Simulation summary

Mg2Cu2Au3 (Cmmm, orthorhombic)
functional: r2SCAN
resistivity–mean free path product along the worst axis: 13.0 ×10⁻¹⁶ Ω m²

ZrGeO4 (I41/amd), at 600 K
functional: r2SCAN
cubic-to-harmonic force ratio in percent at classical thermal displacements: 19
Γ_4ph as a percentage of Γ_total for heat-carrying phonons: 10
100 × κC/(κP + κC): 11

Sr2ZnTeS5 (Cmc21, orthorhombic)
functional: r2SCAN
main component Vzz of the EFG tensor at Zn: 8.33 ×10²¹ V/m²
asymmetry parameter η of the Zn EFG tensor: 0.25
modulus of the zinc nuclear quadrupole coupling e²Qq/h: 24.6 MHz
highest ν_NQR(Zn): 7.28 MHz
main component Vzz of the EFG tensor at Te: -8.56 ×10²¹ V/m²
asymmetry parameter η of the Te EFG tensor: 0.64

double perovskite Sr2YbSbO6
functional: HSE06
theoretical minimum vertical gap between the valence and conduction bands: 5.04 eV

LaPd8P2 (C2/m, monoclinic)
functional: r2SCAN
mean Bader charge on lanthanum atoms: 1.69 e
mean Bader charge on palladium atoms: -0.20 e
mean Bader charge on phosphorus atoms: -0.03 e

La3YN4 (Pm-3m, cubic)
functional: r2SCAN
electron occupation of the 2p subshell per nitrogen atom: 4.0
DOS-weighted average of E − E_VBM over occupied N 2p states: -1.60 eV

amorphous Ta2O5-SiO2 (molar ratio 86.9:13.1)
functional: r2SCAN+rVV10
remark: a learned potential made the glass
density: 7.03 g/cm^3

Y2Pt9Zn (P4/mmm, tetragonal)
functional: r2SCAN
bare Drude plasma energy: 4.16 eV
lowest principal unscreened plasma frequency: 3.21 eV
solar absorptance of an opaque sample: 40 %
VLT (10 nm film): 13 %
width of the hyperbolic region: 0.00 eV
average interband ε₂ between 800 and 2500 nm: 36